Computed values

According to PET-MAD, quasi-harmonic to first order (on a structure that the potential relaxed and DFT didn't), cubic BaTa2O6 [Fm-3m, cubic] has an average coefficient of linear thermal expansion between 300 and 1000 K from a machine-learned interatomic potential of 7.1 10⁻⁶/K, a linear thermal expansion coefficient along the a axis at 300 K from a machine-learning potential of 6.3 10⁻⁶/K, a MLIP-predicted axial thermal expansion coefficient αb at 300 K of 6.3 10⁻⁶/K and a coefficient of linear thermal expansion parallel to c at 300 K (machine learning force field) of 6.3 10⁻⁶/K.